LiIr in P-6m2, no. 187 / r²SCAN / mass density: 12.48 g cm⁻³ / energy above the convex hull of competing phases: 24 meV atom⁻¹ / cohesive energy: 4.61 eV per atom / electronic density of states at the Fermi level N(E_F): 0.54 per eV per atom